DFT results

Ni9Ge [Cmmm] | r2SCAN | unit cell volume: 215.0 Å³ | number of formula units Z: 2
PbWO3 [Pm-3m] | HSE12 | volume of the unit cell: 63.08 Å³ | number of atoms in the cell: 5
H1 O2 Rh1 [R-3m, no. 166] | r2SCAN+rVV10 | cell volume V (hexagonal axes): 108.8 Å³ | number of formula units Z: 3
Ag1 Pd2 Zn1 [P-1, no. 2] | PET-MAD-S 1.6 (machine-learned potential) | unit cell volume (4 atoms): 60.48 Å³
B3 BeSe | HSE06+D3 | cell volume V (Z = 4): 131.0 Å³
Ge1 S4 Th5 [Immm, no. 71] | r2SCAN | unit-cell volume: 488.8 Å³ | number of atoms in the cell: 20
Hf1 K2 O6 Ta1 [Fm-3m, no. 225] | SCAN+rVV10 | unit-cell volume (40 atoms): 530.2 Å³
F4 Sn1 [I4/mmm, no. 139] | LDA | volume of the unit cell (Z = 2): 122.0 Å³